DFT results

derived from a calculation of effective masses (r²SCAN on HSE06's structure, without spin-orbit coupling) run on Ba2O6PdTi (No. 225) finished: electron Fermi surface complexity factor = 30.9